Computed values

Calculations on SrGeO3 [P-1] with r²SCAN (on a learned potential's structures, which DFT didn't relax again where its forces were small, with any size correction from that potential's own relaxations) yield a copper interstitial migration energy along the most favorable pathway of 0.684 eV.
Calculations on NbYN2 [P6_3/mmc] (ion: Cu, by: interstitial, directions: 1) with r²SCAN (on a learned potential's structures, which DFT didn't relax again where its forces were small, with any size correction from that potential's own relaxations) yield a copper interstitial migration energy along the most favorable pathway of 1.82 eV.